* trigonal CuAuInSb (No. 156): r2SCAN electronic density of states near the Fermi level (within about 0.2 eV) 0.297 states/eV per atom, mean carrier speed at the Fermi energy 10.12 10⁵ m/s